Calculated properties

Q: What does DFT (r2SCAN) give for tetragonal CoNiIr2 in I-4m2?
A: The electric field gradient Vzz at Co is 2.05 ×10²¹ V/m², the cobalt electric field gradient (EFG) asymmetry parameter is 0.28, the magnitude of the Co quadrupole coupling constant is 20.8 MHz, the highest Co NQR frequency is 4.43 MHz and the electric field gradient Vzz at Ni is 0.33 ×10²¹ V/m².

Q: What does DFT (r2SCAN) give for monoclinic La2W3Si4 in P2_1/c?
A: The bulk modulus B is 147 GPa.

Q: What does hybrid DFT (HSE06) give for Bi2Te2O5(TeO3)2 in P21/c?
A: The theoretical Eg (direct) is 4.20 eV, the density ρ is 6.76 g/cm3 and the energy relative to competing phases is -4 meV per atom.
When Bi2Te2O5(TeO3)2 (chekhovichite, P21) is measured, the density is 6.88 g/cm³ (measured specific gravity).

Q: What does DFT (r2SCAN) give for tetragonal ScFeRuP2 in I-4m2?
A: The Sc-3d N(EF) per eV per Sc atom is 0.50, the Fe-3d N(EF) per eV per Fe atom is 0.82, the Ru-4d N(EF) per eV per Ru atom is 0.38 and the P-3p N(EF) per eV per P atom is 0.11.

Q: What does DFT (r2SCAN) give for Hf3Si2 in P4/mbm?
A: The atomic volume is 17.9 Å^3/atom.

Task: estimate the AM05 result for V2Se3 in R-3c.
Answer: electronic DOS in a window of about ±0.2 eV centered on the Fermi energy 0.858 states/eV per atom

Q: What does DFT (r2SCAN) give for tetragonal Cs3BeF5 in I4/mcm?
A: The formation energy relative to the convex hull is 0.0 meV per atom, the cohesive energy (E_coh) is 4.35 eV atom⁻¹ and the density ρ is 4.53 g/cm3.

Task: estimate the DFT (r2SCAN) result for tetragonal YAgS2 in P-42_1m.
Answer: electron band mass 0.53 m_e